Simulation summary

* La4V5Si4O22 (P-1): DFT-HSE06 size of the largest magnetic moment inside any vanadium atomic sphere 1.54 μB